DFT results

PBEsol predicts that tetragonal Mn₂AlAu [P4/mmm] (using the Mn₂AlZn cell parameters) (remark: doubtful) has a MAE per atom (> 0 for easy axis) of 1.844 meV per atom and a magnetocrystalline anisotropy energy density (positive for an easy axis) of 23.58 MJ/m³.